Calculated properties

manganese aluminum germanide MnAl₂Ge (#63) / DFT-r2SCAN / volumetric mass density 5.06 g/cm^3 / decomposition energy ΔEd (compound minus competing phases) 103 meV atom⁻¹ / cohesive energy 3.67 eV atom⁻¹ / electronic DOS g(EF) 0.15 per eV per atom
Pd-In-Ga-Al compound Pd₄InGaAl₄ (#12), -1% uniaxial strain along [001] / HISS / volume per atom 17 Å3/atom
C₆H₁₈Cr₂N₁₂ (#148), at 1 GPa / r²SCAN+rVV10 / magnetic moment 0.2 μB/atom
copper indium sulfide Cu₃InS₄ (#31) / DFT-r2SCAN / mean atoms-in-molecules (AIM) charge on Cu 0.63 e / mean atoms-in-molecules (AIM) charge on In 1.31 e / mean atoms-in-molecules (AIM) charge on S -0.80 e
rubidium gold bromide RbAuBr₄ (#14) / r²SCAN+rVV10 shifted to the HSE06 gap / static refractive index n(0) 2.15 / electronic dielectric constant 4.61 / refractive index at a wavelength of 589 nm 2.43 / static electronic birefringence 0.259 / optical birefringence at 589 nm 0.362 / direct absorption edge (α = 1 μm⁻¹) 2.56 eV; vs observed: RbAuBr4 (phase not stated): refractive index = 2.16 (at 589 nm, greatest principal value)
Ba-Pd-Al-Ga compound BaPdAlGa (#160) / DFT-r2SCAN (remark: doubtful) / resistivity ρ at 300 K 137 μΩ cm
body-centered cubic Na(100) grown on CsCl-type ErMg(100) / r²SCAN+rVV10 / work per unit area to separate the interface into two free surfaces 0.854 J/m² / minimum distance across the interface d_min 3.56 angstrom / work function difference (Na minus ErMg) -0.420 eV
rubidium indium actinium iodide RbIn₂AcI₆ (#146) / r²SCAN+rVV10 / number of electrons in occupied 5f states per Ac atom 0.4 / VBM-referenced center of mass of the occupied Ac 5f partial DOS -2.01 eV / number of electrons in occupied 5p states per I atom 5.3 / VBM-referenced center of mass of the occupied I 5p partial DOS -2.21 eV
Pt2Al3 (P-3m1) / PET-OMat-S (machine-learned potential) (remark: without LO-TO splitting) / highest optical phonon frequency at Γ 343 cm⁻¹
MgZnSe2 (P-4m2), Zn on Se's site / DFT-HSE06 (remark: further charges may be stable) / (0/1-) acceptor level above the valence band 2.91 eV / (0/1-) acceptor level below the conduction band 0.03 eV
NaCrS2 (P-3m1) / WC / magnetic moment 0.8 μB/atom
barium molybdenum oxide BaMoO₃ (#20) / r²SCAN+U / energy above the ground-state hull 73 meV atom⁻¹ / volumetric mass density 6.48 g/cm^3; vs observed: BaMoO3 (perovskite type, Pm-3m): density = 7.079 g/cm³ (X-ray cell volume)